DFT results

Task: estimate the r²SCAN+rVV10 result for amorphous 60Ta₂O₅–24TiO₂–16BaO (mol%) (remark: a learned potential made the glass; this method failed its lab check; its conductivities tend to be low).
Answer: Allen-Feldman thermal conductivity at 600 K 0.790 W/m·K

Q: What does DFT-r2SCAN give for orthorhombic CuTiSnS₄ in Imma, orthorhombic?
A: The hydrostatic bulk modulus is 81.2 GPa.

Task: estimate the SCAN+rVV10 result for a neutral Mg-on-Ir antisite in SrMg8Ir4 in I4/mmm (52-atom cell, from the pure elements) (remark: doubtful: it includes the strain energy of another functional's geometry).
Answer: ΔE_f 0.8 eV

Q: What does r²SCAN+rVV10 with HSE06 band edges give for the N_{Te} defect in chalcopyrite AgInTe₂ (optimal growth conditions for forming the defect)?
A: The E_f(q = 0, E_F = E_VBM) is 3.58 eV and the E_f(q = -1, E_F = E_VBM) is 3.61 eV.

Task: estimate the DFT-r2SCAN result for LaYNi2P2 in P-3m1.
Answer: orbital-resolved DOS at E_F for La 5d (eV⁻¹ per La atom) 0.83, orbital-resolved DOS at E_F for La 4f (eV⁻¹ per La atom) 0.053, orbital-resolved DOS at E_F for Y 4d (eV⁻¹ per Y atom) 0.44, orbital-resolved DOS at E_F for Ni 3d (eV⁻¹ per Ni atom) 0.38 and orbital-resolved DOS at E_F for P 3p (eV⁻¹ per P atom) 0.18

Task: estimate the r²SCAN shifted to the HSE06 gap result for triclinic CsPu(SO₄)₂ in P1̄, triclinic.
Answer: optical absorption edge at 1 μm⁻¹ (direct transitions only) 6.42 eV, calculated absorption onset energy minus bandgap 2.63 eV, optical absorption edge at 10 μm⁻¹ (direct transitions only) 6.68 eV, α at 589 nm (direct transitions only) 0.00 per μm and maximum theoretical PV efficiency for a 0.5-micrometer-thick absorber (direct absorption only) 0.0 %

Q: What does r²SCAN with HSE06 band edges give for the N_{O} defect in cubic Mg₆SnO₈ in Fm3̄m, cubic (Wyck. 24e, frac. coords [0.24, 0, 0]) (remark: The perfect crystal gains by a distortion that a defect or a carrier set off in another calculation, so it is probably unstable at 0 K, and these numbers are for the undistorted form)?
A: The trap level E_t − E_v (+/0) is 1.23 eV, the trap depth E_c − E_t (+/0) is 4.34 eV, the trap level E_t − E_v (0/-) is 2.47 eV and the trap depth E_c − E_t (0/-) is 3.10 eV.

Task: estimate the r²SCAN+rVV10 with HSE06 band edges result for LaPb₃(100) [Pm3̄m]/MnS(100) [Fm3̄m] (remark: this method failed a lab check: a barrier's change between two metals on one substrate).
Answer: barrier height Φ_Bn 1.03 eV and barrier height Φ_Bp 1.79 eV

Task: estimate the DFT-r2SCAN result for trigonal Sr₂MgNiIn₆ in P3̄m1, trigonal.
Answer: reflectivity at 450 nm 60 %, reflectivity at 550 nm 58 %, reflectivity at 633 nm 56 % and reflectivity at 650 nm 56 %

Task: estimate the r²SCAN+U result for rhombohedral Mg₈Mn₃O₁₁ in R3̄m, rhombohedral.
Answer: maximum local magnetic moment 4.24 μ_B, magnetic polarization J 0.00 T and E(lowest non-FM order) − E(FM) -48 meV per magnetic atom

Task: estimate the DFT-r2SCAN result for the trigonal HfZr₃N₄(101̄2) surface in P3̄m1, trigonal.
Answer: WF 3.6 eV

Task: estimate the DFT-r2SCAN result for tetragonal Ba₂Pt₄Sn₃As in P4̄m2, tetragonal.
Answer: 5p-projected electron count per Sn site in the occupied bands 2.9, mean energy of the filled tin 5p states measured from the Fermi level -3.23 eV, 4s-projected electron count per As site in the occupied bands 1.8, mean energy of the filled arsenic 4s states measured from the Fermi level -11.16 eV, 4p-projected electron count per As site in the occupied bands 3.7 and mean energy of the filled arsenic 4p states measured from the Fermi level -3.59 eV

Task: estimate the r²SCAN+rVV10 shifted to the HSE06 gap result for trigonal RbSrTmBr₆ in P3̄1c, trigonal.
Answer: ordinary refractive index at 589 nm 1.74 and n (E ∥ c, λ = 589 nm) 1.73

Q: What does DFT-r2SCAN give for monoclinic Pd₄AuIn in C2/m, monoclinic?
A: The elastic constant C46 is -16.5 GPa.

Task: estimate the DFT-r2SCAN result for orthorhombic Ag₅Au₃ in Cmmm, orthorhombic.
Answer: interband imaginary permittivity ε″ at 3 eV 4.6 and interband imaginary permittivity ε″ at 5 eV 4.4

Q: What does DFT-r2SCAN give for tetragonal Sc₄FeIr₃ in I4/mmm, tetragonal?
A: The V_zz at the Sc nucleus is 1.17 ×10²¹ V/m², the asymmetry parameter of the electric field gradient at Sc is 0.20, the modulus of the scandium nuclear quadrupole coupling e²Qq/h is 6.21 MHz, the highest Sc NQR frequency is 1.33 MHz, the V_zz at the Fe nucleus is -9.16 ×10²¹ V/m² and the asymmetry parameter of the electric field gradient at Fe is 0.00.

Q: What does DFT-r2SCAN give for monoclinic Sr₃La(CN₂)₂F₅ in Cm, monoclinic?
A: The largest longitudinal piezoelectric stress constant is 0.56 C/m², the effective d_33 along the optimum direction is 11.3 pC/N, the largest piezoelectric shear constant d is 24.0 pC/N, the absolute value of the hydrostatic piezoelectric modulus d_h is 2.3 pC/N, the largest longitudinal piezoelectric voltage constant is 101 mV m/N and the maximum thickness-mode electromechanical coupling coefficient k_t² is 2.6 %.

Task: estimate the WC result for cubic PbSO in P2₁3, cubic (remark: doubtful: it includes the strain energy of another functional's geometry).
Answer: mixing enthalpy with respect to Pa3̄ PbO₂ and Pa3̄ PbS₂ 243.3 meV/atom

Q: What does SG4 give for hexagonal NbS in P6̄m2, hexagonal ((0001) in-plane biaxial strain of +1.5%)?
A: The mean density of states in a window of roughly ±0.2 eV centred on E_F is 0.610 states/eV per atom, the average Fermi velocity is 5.721 10⁵ m/s, the energy difference ΔE with respect to the unstrained lattice is 6.485 meV/atom and the average of the two in-plane principal stresses (tension taken as positive) is 4.679 GPa.

Task: estimate the r²SCAN+rVV10 result for Cs2VSe3 in Cmcm.
Answer: energy above hull (E_hull) 22 meV/atom, cohesive energy 3.71 eV atom⁻¹ and crystallographic density D_x 4.57 g cm⁻³

Q: What does SCAN0 give for rhombohedral CdSnO₃ in R3̄, rhombohedral (10 GPa)?
A: The calculated bandgap is 4.2 eV.
Experiment gives CdSnO3 (ilmenite, R-3) at ambient pressure a band gap of 3.07 eV.

Q: What does HSE06 with r²SCAN's spin-orbit shift give for a vertical ZrNCl/Sb₂Te₃ heterostructure of monolayers?
A: The calculated energy gap of Sb₂Te₃ is 0.718 eV and the calculated energy gap of ZrNCl is 2.88 eV.

Q: What does r²SCAN+U give for monoclinic BiVO₃F in P2₁/c, monoclinic?
A: The VB effective density of states at 300 K is 1.3e+21 cm⁻³, the energy offset ΔE to the next same-spin valence band is 0.00 eV and the splitting between the highest spin-up and highest spin-down valence states is 1.37 eV.

Task: estimate the DFT-HSE06 result for triclinic Bi₄Sn₇Te₁₃ in P1̄, triclinic.
Answer: calculated direct band gap 0.40 eV

Task: estimate the DFT-r2SCAN result for monoclinic Pb₂CdTeO₆ in C2/c, monoclinic.
Answer: Te rms displacement from equilibrium along a, ⟨u_a²⟩^(1/2), at 298 K 0.070 angstrom, r.m.s. amplitude of vibration of tellurium parallel to the b axis at 298 K 0.067 angstrom, Te c-axis RMS displacement at 298 K 0.064 angstrom, O rms displacement from equilibrium along a, ⟨u_a²⟩^(1/2), at 298 K 0.109 angstrom, r.m.s. amplitude of vibration of oxygen parallel to the b axis at 298 K 0.104 angstrom and O c-axis RMS displacement at 298 K 0.104 angstrom

Q: What does DD-RSH-CAM give for the Se_{Hg} defect in cinnabar-type HgSe (remark: further charges may be stable)?
A: The trap level E_t − E_v (2+/+) is 0.30 eV, the trap depth E_c − E_t (2+/+) is 1.18 eV, the trap level E_t − E_v (+/0) is 0.40 eV and the trap depth E_c − E_t (+/0) is 1.08 eV.

Q: What does vdW-DF2 give for NOClF4 in I4cm (at 1.5 GPa)?
A: The cell volume per atom is 14 A^3/atom.

Q: What does r²SCAN + SOC give for Nb(S2)(P2S6) in Cmce (remark: The undoped crystal's own electrons and holes change the coefficient by 10 μV/K or more up to 10¹⁸ per cm³ at 900 K, and the second set's often at heavier doping and lower temperature too. Those values hang on the gap, and on giving electrons and holes the same relaxation time. r2SCAN usually makes a gap too narrow. HSE06 gives these bands a gap of 2.25 eV; The holes are so heavy that they may hop rather than move in bands, which the calculation assumes)?
A: The S (undoped, τ ∝ 1/DOS, 900 K) is -881 μV K⁻¹.

Task: estimate the HSE06 + SOC result for the GaAs/In₀.₅₆₂₅Al₀.₀₆₂₅Ga₀.₃₇₅P heterojunction, coherently strained to (001)-oriented GaAs.
Answer: conduction-band edge of In₀.₅₆₂₅Al₀.₀₆₂₅Ga₀.₃₇₅P above that of GaAs 0.143 eV, valence-band edge of GaAs above that of In₀.₅₆₂₅Al₀.₀₆₂₅Ga₀.₃₇₅P 0.464 eV, calculated energy gap of GaAs 1.304 eV and calculated energy gap of In₀.₅₆₂₅Al₀.₀₆₂₅Ga₀.₃₇₅P 1.912 eV

Q: What does DFT-r2SCAN give for Sr3ZnO4 in Cmmm?
A: The cell volume per atom is 16 A^3/atom.

Task: estimate the DFT-HSE06 result for Sr2MgIrO6 in I4/m.
Answer: calculated bandgap 1.5 eV

Q: What does r²SCAN with HSE06 band edges give for the Si_{N} defect in 4H-AlN in P6₃mc, hexagonal (2a site at (0, 0, 0.31)) (remark: further charges may be stable)?
A: The emission FWHM at 300 K for hole capture in charge state -1 is 0.56 eV.